First-principles data

formula	symmetry	method	result
GdYZn2As2O2	P4mm	r²SCAN	energy above the convex hull 1 meV per atom; cohesive energy Ec 4.83 eV per atom; mass density 6.67 g/cm3
C5H16NO5P	P-1	r2SCAN+rVV10	O 2p orbital occupancy per atom 5.0; occupied O 2p band center relative to the valence band maximum -2.72 eV; N 2p orbital occupancy per atom 2.5; occupied N 2p band center relative to the valence band maximum -5.71 eV